We ran r2SCAN with HSE06 band edges on N on O's site in HfZrO4 (P21) (site 2a at 0.43 0.14 0.37) (remark: further charges may be stable) and found that its luminescence band width at room temperature for capture of an electron by the defect with charge 0 is 0.64 eV. When LiVSeS (P6₃mc, #186) is calculated with r²SCAN, the principal EFG component Vzz at the Li site is -0.029 ×10²¹ V/m², the EFG asymmetry parameter η at the Li site is 0.12, the magnitude of CQ(Li) is 0.028 MHz, the highest nuclear quadrupole resonance frequency of lithium is 0.014 MHz, the principal EFG component Vzz at the V site is 3.49 ×10²¹ V/m² and the EFG asymmetry parameter η at the V site is 0.55. We ran r²SCAN on Ti₂OsPtSb₂ (I-42d, #122) and found that its principal EFG component Vzz at the Ti site is -2.07 ×10²¹ V/m², its EFG asymmetry parameter η at the Ti site is 0.93, its magnitude of CQ(Ti) is 12.3 MHz, its highest nuclear quadrupole resonance frequency of titanium is 2.40 MHz, its principal EFG component Vzz at the Sb site is -7.69 ×10²¹ V/m² and its EFG asymmetry parameter η at the Sb site is 0.85. We ran r2SCAN+SOC on BeSiAsP (Cc, #9) and found that its Eg (r2SCAN+SOC) is 1.30 eV. We ran r2SCAN+rVV10 on SnS on MoS2 and found that its interfacial binding energy (Eb) is 19.6 meV/Å², its vertical distance between the layers is 3.31 Å and its interlayer dipole step is -0.174 eV. We ran r²SCAN on Bi4Ru2O11 (P-1) and found that its one-dimensional rms displacement of Bi atoms at 0 K is 0.032 Å, its one-dimensional rms displacement of Ru atoms at 0 K is 0.030 Å and its one-dimensional rms displacement of O atoms at 0 K is 0.060 Å. We ran HSE06 on PtAg3 (Pm-3m) (+3% uniaxial strain along [111]) and found that its calculated electronic band gap is 0.00 eV. When SrY₂Al₉ (R-3m, #166) is calculated with r²SCAN, the real part of the dielectric function at 633 nm is -12 and the Im(ε) at 633 nm is 27.